Simulation summary

compound	space group	case	theory	result
NiCN2	P63/mmc	at 600 K	DFT (r2SCAN)	intragrain lattice thermal conductivity along a for a grain size of 100 nm 6.0 W m-1 K-1; intragranular κ_lat along the b axis (grain size 100 nm) 6.0 W m-1 K-1; κL ∥ c (within one 100 nm grain) 6.7 W m-1 K-1
Sc4SbS3	Cmmm	-	DFT (r2SCAN)	heat of formation -1.80 eV per atom
Mo on Si(111)	-	-	DFT (r2SCAN)	specific interfacial energy 0.890 J m⁻²
B3 MgTe	-	Al on the Mg site (Al(Mg)), Δμ at the growth limit of lowest defect ΔHf	r²SCAN+rVV10 with HSE06 band edges	defect formation energy at the valence band maximum (q = +1) -1.42 eV; defect formation energy at the valence band maximum (q = -1) 4.03 eV
orthorhombic RbClO4	-	-	DFT (r2SCAN)	mean Bader charge on rubidium atoms 0.92 e; mean Bader charge on chlorine atoms 3.33 e; mean Bader charge on oxygen atoms -1.06 e
InZn2KSe4	I222, orthorhombic	-	hybrid DFT (HSE06)	effective mass of electrons 0.23 mₑ
KNa2AsI6	R3	neutral K vacancy, 40-atom cell, from the pure elements	DFT (r2SCAN)	energy of formation 4.17 eV
Ni2Sc2Y	P4/mbm, tetragonal	-	DFT (r2SCAN)	principal component of the electric field gradient at the yttrium site 3.43 ×10²¹ V/m²; ηQ(Y) 0.00; principal component of the electric field gradient at the scandium site 3.47 ×10²¹ V/m²; ηQ(Sc) 0.57; magnitude of CQ(Sc) 18.5 MHz; highest Sc NQR frequency 3.82 MHz
SrLa4Mg	P4/mmm	-	DFT (PBEsol)	K0 25 GPa
InTi2N MAX phase	-	single In ↔ Ti site swap, charge: 0	DFT (r2SCAN)	formation energy of a close antisite pair 3.62 eV
UMn2K2S6	C2/m, monoclinic	-	DFT (r2SCAN)	net magnetic moment μ 0.91 μB/atom
NbAgF6	P-31c, trigonal	-	DFT (r2SCAN)	heat of formation -2.85 eV per atom
SnAu3Ag	C2/c, monoclinic	-	DFT (LDA)	density of electronic states g(E) within roughly 0.2 eV on either side of the Fermi level 0.287 states/eV per atom
Sn2Cr	Fddd, orthorhombic	(011)-oriented surface, outermost layer Sn, subsurface Cr	DFT (r2SCAN)	outward relaxation of surface Sn atoms relative to the slab center -0.09 angstrom
Ba3Ni2Zn4	C2/m	-	DFT (r2SCAN)	imaginary part of the dielectric constant due to interband transitions at 3 eV 7.2; imaginary part of the dielectric constant due to interband transitions at 5 eV 3.7
La2MgMn2P2N2	I4/mmm	(001) surface	DFT (r2SCAN)	surface energy γ 1.33 J m⁻²
InTiPt2	Pmmn, orthorhombic	-	DFT (r2SCAN)	unscreened free-electron (Drude) plasma energy 3.60 eV; minimum unscreened plasma energy over polarizations 3.10 eV; energy of the lowest plasmon mode 12.44 eV; solar absorptance of an opaque sample 46 %; luminous transmittance of a 10 nm thick film 24 %; spectral width of the indefinite-permittivity range 0.00 eV
TiBaAsPS8	P3, trigonal	-	HISS	calculated energy gap 1.81 eV
Bi3Sr6O2	I4/mmm, tetragonal	neutral Bi vacancy (V(Bi)), 4e site (0, 0, 0.18), under Bi-rich conditions	r²SCAN+rVV10	energy of formation with atoms fixed at their unrelaxed positions 1.84 eV
rhombohedral PdCoO2(0001) deposited on hexagonal AuSn(0001)	-	-	r²SCAN+rVV10	W_sep 3.38 J m⁻²; minimum interfacial distance 2.56 angstrom; contact potential difference Φ(PdCoO2) − Φ(AuSn) -0.19 eV
PdPtSi	Amm2, orthorhombic	-	DFT (r2SCAN)	a 3.559 angstrom; lattice constant b 11.19 angstrom; unit-cell edge length c 6.481 angstrom; density 12.72 g/cm^3; nearest-neighbor distance averaged over all atoms 2.445 angstrom; minimum first-shell distance around Pt 2.391 angstrom
Bi2InS4I	C2/m	-	DFT (LDA)	hole effective mass mh* harmonically averaged over directions 0.761 mₑ
MnPO4	P-1	-	hybrid DFT (HSE06)	size of the largest magnetic moment inside any manganese atomic sphere 3.27 μ_B
ZnV4C2Sb	P-6m2, hexagonal	-	DFT (r2SCAN)	N(EF) 0.47 per eV per atom